{"formula": "Ca3AsBr2Cl", "sg": "P4/mmm", "xc": "r²SCAN+rVV10", "atomic volume [Å3/atom]": 28.4}